DFT results

Cs3InCl4 (space group Cmcm, orthorhombic) was studied in r²SCAN+rVV10, where its average Bader charge of Cs equals 0.85 e, its average Bader charge of In equals 0.71 e and its average Bader charge of Cl equals -0.81 e.

Within HSE06, PbCu2S2 (space group Pnma, orthorhombic) is found to have a calculated minimum direct energy gap of 1.28 eV and a calculated band-gap energy (incl. SOC) of 0.90 eV.

Within PBEsol, Hf4AlP (space group I422, tetragonal) is found to have a cell volume per atom of 18 Å³/atom.

Within r²SCAN+U, MnAlW2O8 (space group Pc, monoclinic) is found to have a modulus of elasticity in shear of 84.3 GPa, an elastic modulus of 220 GPa, a Poisson's ratio of 0.30, a ρ of 7.47 g cm⁻³, a bulk modulus (K) of 185 GPa and a universal anisotropy factor AU of 0.21.

Within r²SCAN with HSE06 band edges, the Na interstitial in monoclinic Ga2O3 is found to have a (0/+1) level's depth below the conduction band minimum of 0.03 eV.

FeCoGaSi (space group F-43m, cubic) was studied in r2SCAN, where its lightness (L*) equals 76, its a* (CIELAB colour) equals 1, its colour coordinate b* equals 7 and its CIELAB chroma equals 7.

Within r²SCAN with HSE06 band edges, a N atom occupying an O lattice site in Sr6Al7O16F (space group I-42d, tetragonal) (site 16e at 0.04 0.2 0.73, in the growth that favours it most) is found to have a midgap formation energy of 2.21 eV.

Within PBEsol, Hf3ZrB4N (space group Pmmm, orthorhombic) is found to have a ρ of 10.95 g cm⁻³, a formation energy with respect to competing phases of 14 meV atom⁻¹ and a DOS at EF of 0.18 per eV per atom.

The (11-20) surface of SrFeO6I (space group P312, trigonal) (5.2 Å film) was studied in HISS (remark: not the ground state), where its calculated band gap Eg equals 2.6 eV.

CsPbLaO3 (space group P21/m) was studied in r²SCAN+rVV10, where its hole mass mh at 13 degrees from [101] equals 4.4 m_e, its hole effective mass along b equals 6.4 m_e and its hole mass mh at 2 degrees from [10−1] equals 7.6 m_e.

Within r2SCAN, HfRhPb (space group Pnma, orthorhombic) (+0.75% uniaxial strain along [100]) is found to have a mean density of states in a window of roughly ±0.4 eV centred on EF of 0.531 states/eV per atom, a strain-induced change in total energy of 0.220 meV atom⁻¹ and a σ_uniaxial (tensile > 0) of 0.544 GPa.

GeH4 (space group P212121, orthorhombic) was studied in r²SCAN+rVV10, where its pressure coefficient of the band gap dE_g/dP equals -3.2 meV/GPa, its calculated slope of Eg versus the natural logarithm of volume equals 0.02 eV, its calculated direct band gap deformation potential ∂Eg,dir/∂ln V equals 0.01 eV and its bulk modulus (K) equals 5.0 GPa.

Within r²SCAN+rVV10, ZnSb (space group P-1) is found to have an imaginary dielectric function ε2 (interband only) at 3 eV of 19 and an imaginary dielectric function ε2 (interband only) at 5 eV of 7.7.

RbCeSn2Cl8 (space group C2/m, monoclinic) was studied in r²SCAN+U, where its nearest-neighbour bond length d(Sn–Cl) equals 2.50 Å, its nearest-neighbour bond length d(Ce–Cl) equals 2.76 Å and its nearest-neighbour bond length d(Rb–Cl) equals 3.19 Å.

La6Ag2N (space group P21/c, monoclinic) was studied in r2SCAN, where its cell volume per atom equals 30 Å³/atom.

HfZr2NbN (space group P4/mmm, tetragonal) was studied in r2SCAN, where its ρλ along the worst axis equals 12.0 ×10⁻¹⁶ Ω m².

Within r²SCAN + SOC, negative charge carriers (e⁻) in BaPd2P2 (space group P4/mmm, tetragonal) (remark: The undoped crystal's own electrons and holes change the coefficient by 10 μV/K or more up to 10²¹ per cm³ at 300 K, up to 10²¹ at 600 K and up to 10²¹ at 900 K, and the second set's often at heavier doping and lower temperature too. Those values hang on the overlap, and on giving electrons and holes the same relaxation time. r2SCAN can close a real gap) is found to have a Seebeck coefficient at 300 K and a carrier concentration of 1e+18 cm⁻³ of -1 μV/K, a Seebeck coefficient at 300 K and a carrier concentration of 1e+19 cm⁻³ of -1 μV/K, a Seebeck coefficient at 300 K and a carrier concentration of 1e+20 cm⁻³ of -1 μV/K and a Seebeck coefficient at 300 K and a carrier concentration of 1e+21 cm⁻³ of 0 μV/K.

Within r2SCAN, Ca5LaAu6 (space group Cmmm, orthorhombic) is found to have an unscreened plasma energy of the conduction electrons of 4.87 eV, a lowest principal unscreened plasma frequency of 4.64 eV, a lowest plasmon energy of 2.48 eV, a width Δ(ħω) of the transparency band above the plasmon of 0.00 eV, a −Re(ε)/Im(ε) at a wavelength of 633 nm of 1.4 and a solar absorptance at zero transmittance of 32 %.

Within PET-MAD-S 1.6 (machine-learned potential), stannite-type Cu2ZnGeTe4 is found to have an enthalpy of formation of -0.2 eV per atom.

Within r²SCAN+rVV10 with HSE06 band edges, a vacant Se site in HgGa4As4Se (space group R3m, rhombohedral) is found to have a PL FWHM (300 K, hole capture, initial charge -1) of 0.22 eV.

Pd9CuAg2 (space group P4/mmm, tetragonal) was studied in r²SCAN + SOC, where its MAE equals 0.0002 meV per magnetic atom and its spin magnetization equals 0.06 T.

Within HSE06, Sr(OH)2 (space group Pnma, orthorhombic) is found to have a calculated minimum direct energy gap of 6.08 eV.

TiRhIn (space group P-62m, hexagonal) was studied in r2SCAN, where its imaginary dielectric function ε2 (interband only) at 0.5 eV equals 30, its imaginary dielectric function ε2 (interband only) at 0.75 eV equals 37, its imaginary dielectric function ε2 (interband only) at 1 eV equals 37, its imaginary dielectric function ε2 (interband only) at 1.25 eV equals 32, its imaginary dielectric function ε2 (interband only) at 1.5 eV equals 35 and its imaginary dielectric function ε2 (interband only) at 2 eV equals 29.

Hf2TiCo2Pd2As4 (space group Pm, monoclinic) was studied in r2SCAN, where its enthalpy of formation equals -0.7 eV per atom.